LAK predicts that Ta2RuNiSn2 [I-42d] has a harmonic average of the effective mass of holes over crystal directions of 0.537 m_0.